Computed values

Task: estimate the TPSS result for FrKBr₂ (R3̄m, #166).
Answer: cell volume V (hexagonal axes) 550.3 Å³, number of atoms in the cell 12 and volume per atom 45.86 Å³

Task: estimate the DFT-PBEsol result for hexagonal NbB₂.
Answer: conventional cell volume (Z = 1) 27.27 Å³

Task: estimate the PET-OMat-S (machine-learned potential) result for Pb₃SnSe₃Te (R3m, #160).
Answer: unit-cell volume (hexagonal axes) 738.0 Å³ and number of atoms in the cell 24

Q: What does MACE-MPA-0 (machine-learned potential) give for CsNaOsO4 (I-4)?
A: The conventional cell volume (14 atoms) is 333.7 Å³ and the volume per atom is 23.84 Å³.